Simulation summary

* Rb10SrSn12 [I-43m], at 300 kelvin: r²SCAN median free path (heat carriers) 30 nm, median speed (heat carriers) 1.3 km/s, median lifetime (heat carriers) 21 ps
* Y4N2S3 [C2/m], at 300 kelvin: r²SCAN median free path (heat carriers) 57 nm, median speed (heat carriers) 3.0 km/s, median lifetime (heat carriers) 18 ps
* yavapaiite-type BaGe(PO4)2, at 600 kelvin: r²SCAN median free path (heat carriers) 2.3 nm, median speed (heat carriers) 2.8 km/s, median lifetime (heat carriers) 0.88 ps
* Ag2MnSiSe4 [Pmn21], at 300 kelvin: r²SCAN+rVV10 median free path (heat carriers) 13 nm, median speed (heat carriers) 1.3 km/s, median lifetime (heat carriers) 10 ps
* 3R-MoSeS [R3m], at 600 K: r²SCAN+rVV10 median free path (heat carriers) 66 nm, median speed (heat carriers) 3.2 km/s, median lifetime (heat carriers) 15 ps
* BaAu2SiSe4 [I222], at 600 kelvin: r²SCAN+rVV10 median free path (heat carriers) 4.5 nm, median speed (heat carriers) 1.1 km/s, median lifetime (heat carriers) 4.0 ps
* BaSi6N8 [Imm2], at 600 kelvin: r²SCAN median free path (heat carriers) 13 nm, median speed (heat carriers) 3.9 km/s, median lifetime (heat carriers) 3.2 ps
* berndtite (stannic sulfide) [P-3m1], at 300 kelvin: r²SCAN+rVV10 median free path (heat carriers) 64 nm, median speed (heat carriers) 3.1 km/s, median lifetime (heat carriers) 17 ps
* CuPdTeO6 [C2/c], at 600 K: r²SCAN median free path (heat carriers) 16 nm, median speed (heat carriers) 3.2 km/s, median lifetime (heat carriers) 5.0 ps
* D022 NbPd3, at 600 kelvin: r²SCAN median free path (heat carriers) 6.5 nm, median speed (heat carriers) 2.1 km/s, median lifetime (heat carriers) 3.6 ps
* manganese(II) chromate [Cmcm], at 300 kelvin: r²SCAN+U median free path (heat carriers) 23 nm, median speed (heat carriers) 3.0 km/s, median lifetime (heat carriers) 7.5 ps
* CsV3O8 [P21/m], at 600 K: r²SCAN median free path (heat carriers) 2.8 nm, median speed (heat carriers) 1.9 km/s, median lifetime (heat carriers) 2.3 ps
* Ag2Mg2TeO6 [C2/m], at 600 kelvin: r²SCAN median free path (heat carriers) 28 nm, median speed (heat carriers) 3.6 km/s, median lifetime (heat carriers) 11 ps
* Ba6Sc2W3O18 [R-3m], at 300 kelvin: r²SCAN median free path (heat carriers) 29 nm, median speed (heat carriers) 2.7 km/s, median lifetime (heat carriers) 11 ps
* SrCaMnGaO5 [C2], at 300 kelvin: r²SCAN+U median free path (heat carriers) 35 nm, median speed (heat carriers) 3.4 km/s, median lifetime (heat carriers) 8.3 ps
* Ca2Zr7O16 [R-3], at 600 kelvin: r²SCAN median free path (heat carriers) 13 nm, median speed (heat carriers) 3.9 km/s, median lifetime (heat carriers) 2.6 ps